Computed values

r2SCAN+rVV10 run on ZnSnSb2 (I-42d) finished: volume = 31.1 Å³ per atom